{"formula": "C7H6N4O4", "sg": "P-1", "xc": "HSE06 hybrid DFT", "calculated direct gap E_g^dir [eV]": 2.10, "bandgap calculated with spin–orbit coupling (SOC) [eV]": 2.04}
{"formula": "PdS2Cl6", "sg": "P-1", "xc": "HSE06 hybrid DFT", "calculated direct gap E_g^dir [eV]": 2.85, "bandgap calculated with spin–orbit coupling (SOC) [eV]": 2.82}